First-principles data

Na2 Pb2 Te3 (R-3m) was studied in r²SCAN+rVV10, where its total spin moment equals 0.00 μB/formula unit.